## Y3Ag2Zn7 (R-3m)
DFT (r2SCAN) results
width of the hyperbolic region: 0.00 eV
average interband ε₂ between 800 and 2500 nm: 46

## ZrMnSi (Pnma)
DFT (r2SCAN) results
net magnetization: 0.0 Bohr magnetons per atom

## LuAlO3 (R-3c), on the lattice of LaAlO3
DFT (PBEsol) results
wavenumber of the lowest-lying optical phonon at the Brillouin zone centre (negative if imaginary): -134.1 cm⁻¹
relative permittivity εr (electronic contribution, averaged over directions): 4.283
n∞ (orientational average): 2.070
birefringence Δn (ne − no): -0.034
expt.: unstrained LuAlO3 (Pnma): refractive index 1.94 (298 K, Ce-activated)

## V2Co3Si (P63/mmc)
DFT (r2SCAN) results
distance between nearest cobalt atoms: 2.27 Å
shortest Co–Si distance: 2.30 Å
shortest V–Co distance: 2.63 Å

## PbSb2O6-type strontium metaantimonate(11-22) surface (P-31m, no. 162)
r²SCAN+rVV10 results
γ_surf: 1.2 J/m2

## CdLaB5O10 (P21/c, no. 14)
DFT (r2SCAN) results
electron effective mass along b: 4.5 m0
me* (13° from [001]): 5.4 m0
me* (13° from a*): 12 m0

## Li2AlVO4 (P-1)
r²SCAN+U results
Al 3p orbital occupancy per atom: 0.6
barycentre of the filled part of the Al 3p band referenced to the valence band edge Ev: -5.69 eV
V 3d orbital occupancy per atom: 3.2
barycentre of the filled part of the V 3d band referenced to the valence band edge Ev: -2.38 eV
O 2p orbital occupancy per atom: 5.2
barycentre of the filled part of the O 2p band referenced to the valence band edge Ev: -4.28 eV

## RbSiH5 (Ima2, no. 46)
r²SCAN shifted to the HSE06 gap results
refractive index extrapolated to infinite wavelength: 1.76
high-frequency dielectric constant: 3.09
589 nm refractive index: 1.81
static electronic birefringence: 0.105
birefringence Δn at 589 nm: 0.128
νd: 20